Zr₆RuIr intermetallic in I4/mmm
functional: r²SCAN
interband ε2 (0.5 eV): 84
interband ε2 (0.75 eV): 62
interband ε2 (1 eV): 37
interband ε2 (1.25 eV): 28
interband ε2 (1.5 eV): 25
interband ε2 (2 eV): 27